r²SCAN predicts that DyZn5 [P6/mmm, hexagonal] has a superconducting temperature at other mu star without 4f moments (0.10) of 0.69 K and a superconducting temperature at other mu star without 4f moments (0.16) of 0.12 K.